[HSE03] tetrapalladium sulfide (P-42_1c): cell volume = 148.4 Å³, number of atoms in the cell = 10
[MACE-MPA-0 (machine-learned potential)] AuRhO2 (P63/mmc): cell volume (Z = 2) = 104.8 Å³
[PBEsol] Ni2CoSi6 (Immm): cell volume = 228.7 Å³, number of formula units Z = 2
[r2SCAN] InCo6N3 (Pmm2): cell volume (Z = 3) = 450.9 Å³, volume per atom = 15.03 Å³
[SG4] copper selenophosphate (P-43m): cell volume = 160.7 Å³, number of formula units Z = 1
[PBEsol] Ba2TiSnO6 (Fm-3m): cell volume = 530.4 Å³, number of formula units Z = 4, volume per atom = 13.26 Å³
[r2SCAN] MnScSi2 (Pbam): cell volume (48 atoms) = 712.8 Å³
[LDA] MgB2SeS3 (Cm): cell volume (14 atoms) = 237.4 Å³
[r2SCAN+rVV10] Ti6BAs2 (P-62m): cell volume (Z = 1) = 132.0 Å³
[r2SCAN] cesium telluride (Pnma): cell volume = 638.8 Å³, number of atoms in the cell = 12
[PET-OMat-S (machine-learned potential)] TiHfCs4Cl12 (R-3m): cell volume (hexagonal axes) = 1821 Å³, number of formula units Z = 3
[PBE] zinc-blende indium antimonide: cell volume = 292.3 Å³, number of formula units Z = 4
[rVV10] ordered Mo0.5W0.5S1.5Se0.5 (Pm): cell volume = 115.4 Å³, number of atoms in the cell = 6
[PBEsol] HfMnIr2Co2Al2 (P-4m2): cell volume (8 atoms) = 107.5 Å³
[r2SCAN+D3(BJ)] BiAgMg (P4/nmm): cell volume = 137.9 Å³, number of atoms in the cell = 6
[r2SCAN] PbCsBr2Cl (P4/mmm): cell volume = 200.7 Å³, number of formula units Z = 1